DFT results

When CaLaIrGe₂ (space group C2/m) is calculated with DFT-r2SCAN, the g(EF) is 0.52 per eV per atom. When Al₂CrS₄ (space group Fd3̄m) is calculated with DFT-r2SCAN, the g(EF) is 0.44 per eV per atom. We ran DFT-r2SCAN on CaLaRu2Si2 (space group P4mm) and found that its g(EF) is 0.58 per eV per atom. We ran r2SCAN+rVV10 on Y₃GaS (space group P2₁/m) and found that its g(EF) is 0.49 per eV per atom. When Ba₄AgI₂Br (space group P2/m) is calculated with r2SCAN+rVV10, the g(EF) is 0.51 per eV per atom. We ran DFT-r2SCAN on Y₃PdAl₅ (space group P6̄2m) and found that its g(EF) is 0.29 per eV per atom. When MgVB₄ (space group P6/mmm) is calculated with DFT-r2SCAN, the g(EF) is 0.18 per eV per atom. When Y₂AuAs (space group Cmcm) is calculated with DFT-r2SCAN, the g(EF) is 0.39 per eV per atom. We ran DFT-r2SCAN on Cu₇Zn₅ (space group Cm) and found that its g(EF) is 0.27 per eV per atom. When Ra₂EuWO₆ (space group Fm3̄m) is calculated with DFT-r2SCAN, the g(EF) is 0.22 per eV per atom. When SrIr2Sn2 (space group I4/mmm) is calculated with DFT-r2SCAN, the g(EF) is 0.64 per eV per atom. When La5As4Te (space group C2/m) is calculated with r2SCAN+rVV10, the g(EF) is 0.25 per eV per atom. We ran DFT-r2SCAN on Sr3Ir2O7 (space group I4/mmm) and found that its g(EF) is 0.35 per eV per atom. When CaCoBN (space group P4/nmm) is calculated with DFT-r2SCAN, the g(EF) is 0.32 per eV per atom. When Pd₇AsP₂ (space group I4/mmm) is calculated with DFT-r2SCAN, the g(EF) is 0.50 per eV per atom. We ran DFT-r2SCAN on Cu₁₂As₄S₁₃ (space group I4̄3m) and found that its g(EF) is 0.60 per eV per atom. We ran DFT-r2SCAN on Y₂Pt₄Zn₃Al (space group P4̄m2) and found that its g(EF) is 0.46 per eV per atom. When La₃Rh₂Pt₇ (space group R3̄m) is calculated with DFT-r2SCAN, the g(EF) is 0.66 per eV per atom. When Y₂Cr₂Co₁₅ (space group R3̄m) is calculated with DFT-r2SCAN, the g(EF) is 0.83 per eV per atom. When PdSiTe4 (space group C2/m) is calculated with r2SCAN+rVV10, the g(EF) is 0.16 per eV per atom. When YPd9Al2 (space group P4/mmm) is calculated with DFT-r2SCAN, the g(EF) is 0.63 per eV per atom. We ran DFT-r2SCAN on YbNi₃ (space group R3̄m) and found that its g(EF) is 1.64 per eV per atom. We ran DFT-r2SCAN on TiV₁₂Mo₆ (space group P1̄) and found that its g(EF) is 1.05 per eV per atom. We ran DFT-r2SCAN on BaSrPd (space group Imma) and found that its g(EF) is 0.57 per eV per atom.